Calculations on rhombohedral HgPtO₂ in R3̄m with DFT (r2SCAN) yield a partial DOS of Hg 5d states at EF per eV and Hg atom of 0.005, a partial DOS of Pt 5d states at EF per eV and Pt atom of 0.64 and a partial DOS of O 2p states at EF per eV and O atom of 0.21.
Calculations on monoclinic Au₅Ge in C2 with DFT (r2SCAN) yield a partial DOS of Au 5d states at EF per eV and Au atom of 0.085, a partial DOS of Ge 4s states at EF per eV and Ge atom of 0.065 and a partial DOS of Ge 4p states at EF per eV and Ge atom of 0.42.
With DFT (r2SCAN), we obtain for tetragonal ScNbAl₂ in P4/mmm a partial DOS of Sc 3d states at EF per eV and Sc atom of 0.90, a partial DOS of Nb 4d states at EF per eV and Nb atom of 1.06 and a partial DOS of Al 3p states at EF per eV and Al atom of 0.36.
With DFT (r2SCAN), we obtain for monoclinic Pt₈Ge₂B in C2/m a partial DOS of Pt 5d states at EF per eV and Pt atom of 0.36, a partial DOS of Ge 4s states at EF per eV and Ge atom of 0.042, a partial DOS of Ge 4p states at EF per eV and Ge atom of 0.16 and a partial DOS of B 2p states at EF per eV and B atom of 0.084.
With DFT (r2SCAN), we obtain for tetragonal Fe₂Ge in I4/mmm a partial DOS of Fe 3d states at EF per eV and Fe atom of 0.65, a partial DOS of Ge 4s states at EF per eV and Ge atom of 0.061 and a partial DOS of Ge 4p states at EF per eV and Ge atom of 0.27.
Calculations on CeRu2B2 in Fddd with DFT (r2SCAN) yield a partial DOS of Ce 5d states at EF per eV and Ce atom of 0.39, a partial DOS of Ce 4f states at EF per eV and Ce atom of 2.55, a partial DOS of Ru 4d states at EF per eV and Ru atom of 0.40 and a partial DOS of B 2p states at EF per eV and B atom of 0.14.
Calculations on monoclinic Sc₈P₄Se₃ in C2/m with DFT (r2SCAN) yield a partial DOS of Sc 3d states at EF per eV and Sc atom of 0.74, a partial DOS of P 3p states at EF per eV and P atom of 0.066 and a partial DOS of Se 4p states at EF per eV and Se atom of 0.066.
With DFT (r2SCAN), we obtain for V12RhAl3 in Pmmm a partial DOS of V 3d states at EF per eV and V atom of 1.32, a partial DOS of Rh 4d states at EF per eV and Rh atom of 0.23 and a partial DOS of Al 3p states at EF per eV and Al atom of 0.23.
Calculations on rhombohedral Sc₄NiRh₂Ag in R3̄m with DFT (r2SCAN) yield a partial DOS of Sc 3d states at EF per eV and Sc atom of 0.50, a partial DOS of Ni 3d states at EF per eV and Ni atom of 0.41, a partial DOS of Rh 4d states at EF per eV and Rh atom of 0.39 and a partial DOS of Ag 4d states at EF per eV and Ag atom of 0.079.
Calculations on Sc2CoSn6 in Cmmm with DFT (r2SCAN) yield a partial DOS of Sc 3d states at EF per eV and Sc atom of 0.65, a partial DOS of Co 3d states at EF per eV and Co atom of 0.70, a partial DOS of Sn 5s states at EF per eV and Sn atom of 0.038 and a partial DOS of Sn 5p states at EF per eV and Sn atom of 0.25.
With DFT (r2SCAN), we obtain for cubic TaFeCoSn in F4̄3m a partial DOS of Ta 5d states at EF per eV and Ta atom of 0.30, a partial DOS of Fe 3d states at EF per eV and Fe atom of 0.28, a partial DOS of Co 3d states at EF per eV and Co atom of 0.23, a partial DOS of Sn 5s states at EF per eV and Sn atom of 0.004 and a partial DOS of Sn 5p states at EF per eV and Sn atom of 0.078.
Calculations on monoclinic Sc₃NiRh in P2₁/m with DFT (r2SCAN) yield a partial DOS of Sc 3d states at EF per eV and Sc atom of 0.69, a partial DOS of Ni 3d states at EF per eV and Ni atom of 0.24 and a partial DOS of Rh 4d states at EF per eV and Rh atom of 0.18.
With DFT (r2SCAN), we obtain for orthorhombic WMo₂Cr₃ in Cmmm a partial DOS of W 5d states at EF per eV and W atom of 0.25, a partial DOS of Mo 4d states at EF per eV and Mo atom of 0.32 and a partial DOS of Cr 3d states at EF per eV and Cr atom of 0.51.
Calculations on tetragonal CaLa₂Pd₉ in P4/mmm with DFT (r2SCAN) yield a partial DOS of Ca 3d states at EF per eV and Ca atom of 0.24, a partial DOS of La 5d states at EF per eV and La atom of 0.47, a partial DOS of La 4f states at EF per eV and La atom of 0.028 and a partial DOS of Pd 4d states at EF per eV and Pd atom of 0.13.
With DFT (r2SCAN), we obtain for rhombohedral zirconium carbosulfide (Zr₂CS) in R3m a partial DOS of Zr 4d states at EF per eV and Zr atom of 0.13, a partial DOS of C 2p states at EF per eV and C atom of 0.015 and a partial DOS of S 3p states at EF per eV and S atom of 0.014.
With DFT (r2SCAN), we obtain for tetragonal ScZrPd₆ in P4/mmm a partial DOS of Sc 3d states at EF per eV and Sc atom of 0.25, a partial DOS of Zr 4d states at EF per eV and Zr atom of 0.36 and a partial DOS of Pd 4d states at EF per eV and Pd atom of 0.058.
With DFT (r2SCAN), we obtain for tetragonal CaNiRhAs₂ in P4/nmm a partial DOS of Ca 3d states at EF per eV and Ca atom of 0.32, a partial DOS of Ni 3d states at EF per eV and Ni atom of 0.60, a partial DOS of Rh 4d states at EF per eV and Rh atom of 0.97, a partial DOS of As 4s states at EF per eV and As atom of 0.065 and a partial DOS of As 4p states at EF per eV and As atom of 0.45.
Calculations on Ca2Co5C4 in Fmmm with DFT (r2SCAN) yield a partial DOS of Ca 3d states at EF per eV and Ca atom of 0.20, a partial DOS of Co 3d states at EF per eV and Co atom of 0.57 and a partial DOS of C 2p states at EF per eV and C atom of 0.22.
Calculations on La2Ni3AgGe4 in P-4m2 with DFT (r2SCAN) yield a partial DOS of La 5d states at EF per eV and La atom of 0.57, a partial DOS of La 4f states at EF per eV and La atom of 0.087, a partial DOS of Ni 3d states at EF per eV and Ni atom of 0.62, a partial DOS of Ag 4d states at EF per eV and Ag atom of 0.094, a partial DOS of Ge 4s states at EF per eV and Ge atom of 0.044 and a partial DOS of Ge 4p states at EF per eV and Ge atom of 0.35.
Calculations on tetragonal Mg₂NbRh₃ in P4/mmm with DFT (r2SCAN) yield a partial DOS of Nb 4d states at EF per eV and Nb atom of 0.66 and a partial DOS of Rh 4d states at EF per eV and Rh atom of 0.31.
Calculations on monoclinic VRh₄Pt₂ in C2/m with DFT (r2SCAN) yield a partial DOS of V 3d states at EF per eV and V atom of 0.86, a partial DOS of Rh 4d states at EF per eV and Rh atom of 0.99 and a partial DOS of Pt 5d states at EF per eV and Pt atom of 0.50.
With DFT (r2SCAN), we obtain for orthorhombic Rh₃CuB₂ in Ibam a partial DOS of Rh 4d states at EF per eV and Rh atom of 0.63, a partial DOS of Cu 3d states at EF per eV and Cu atom of 0.16 and a partial DOS of B 2p states at EF per eV and B atom of 0.12.
With DFT (r2SCAN), we obtain for La3Co4Si4 in I-43m a partial DOS of La 5d states at EF per eV and La atom of 0.41, a partial DOS of La 4f states at EF per eV and La atom of 0.070, a partial DOS of Co 3d states at EF per eV and Co atom of 0.50 and a partial DOS of Si 3p states at EF per eV and Si atom of 0.21.
With DFT (r2SCAN), we obtain for monoclinic Ca₂Ag₂Au₃ in C2/m a partial DOS of Ca 3d states at EF per eV and Ca atom of 0.28, a partial DOS of Ag 4d states at EF per eV and Ag atom of 0.029 and a partial DOS of Au 5d states at EF per eV and Au atom of 0.047.